First-principles data

Compound & Space group & Functional & Result \\
\hline
ScGaN2 & P4/mmm, No. 123 & DFT-LDA & unit-cell volume 40.91 Å³; number of formula units Z 1 \\
zincblende GaAs & - & DFT (PBE) & unit-cell volume 189.9 Å³; number of formula units Z 4 \\
Ga2AlN3 & P-3m1, No. 164 & DFT-LDA & unit-cell volume 52.97 Å³; number of atoms in the cell 6; volume per atom 8.828 Å³ \\
LiAg2Br2Cl & Cmc21 & r2SCAN+rVV10 & unit-cell volume 627.4 Å³; number of formula units Z 4 \\
CuMg3O4 & I4/mmm & r2SCAN meta-GGA & unit-cell volume (16 atoms) 148.6 Å³ \\
SnGe5 & Cm & GFN1-xTB (tight binding) & unit-cell volume 307.0 Å³; number of atoms in the cell 12 \\
In4BNP4 & R3m, No. 160 & r2SCAN meta-GGA & unit-cell volume (hexagonal axes, 30 atoms) 622.4 Å³; volume per atom 20.75 Å³ \\
LiBiCu2F8 & I422 & r2SCAN+U & unit-cell volume 292.6 Å³; number of formula units Z 2 \\
Ge & Ia-3 & DFT-LDA & unit-cell volume (16 atoms) 321.9 Å³ \\
Sn2InBa2 & C2/m, No. 12 & r2SCAN meta-GGA & unit-cell volume 720.0 Å³; number of atoms in the cell 20 \\
FeSr2SbO6 & C2/m, No. 12 & HSE06 hybrid DFT & unit-cell volume (20 atoms) 247.8 Å³ \\
LiHf2Cl6 & P-31m & DFT-LDA & unit-cell volume 179.0 Å³; number of atoms in the cell 9 \\
ZrSrO3 & Imma, No. 74 & MACE-MPA-0+D3(BJ) (machine-learned potential) & unit-cell volume (20 atoms) 283.3 Å³ \\
In3ZnSbTe4 & P1, No. 1 & r2SCAN+D3(BJ) & unit-cell volume 305.2 Å³; number of atoms in the cell 9 \\
AcCl3 & P63/m & r2SCAN+rVV10 & unit-cell volume 228.7 Å³; number of atoms in the cell 8 \\
B5P4Sb & Imm2, No. 44 & GFN1-xTB (tight binding) & unit-cell volume 254.9 Å³; number of atoms in the cell 20 \\